Simulation summary

monoclinic KAuCl4 (potassium tetrachloroaurate) in P2_1/c by r2SCAN+SOC (remark: The undoped crystal's own electrons and holes change the coefficient by 10 μV/K or more up to 10¹⁸ per cm³ at 900 K, and the second set's often at heavier doping and lower temperature too. Those values hang on the gap, and on giving electrons and holes the same relaxation time. r2SCAN usually makes a gap too narrow. HSE06 gives these bands a gap of 2.59 eV; The holes are so heavy that they may hop rather than move in bands, which the calculation assumes) -> intrinsic σ/τ along the most conductive axis at 900 K 0.00057 ×10¹⁸ per Ω m s, undoped electrical conductivity normalised by relaxation time τ (second principal axis, 900 K) 0.00046 ×10¹⁸ per Ω m s, undoped electrical conductivity over relaxation time along the third principal axis at 900 K 0.00029 ×10¹⁸ per Ω m s
rhombohedral V3W3Ge2 in R32 by DFT (r2SCAN) -> ρλ along the worst axis 18.5 ×10⁻¹⁶ Ω m²
orthorhombic LuOsH5 in Cmcm, 189Os Mössbauer spectrum by DFT (r2SCAN) -> isomer shift δ at the Os site referred to the iridium-189 source 0.50 mm/s
trigonal BaLaMg2Sn2 in P-3m1 by DFT (r2SCAN) -> N(EF) with SOC 0.51 per eV per atom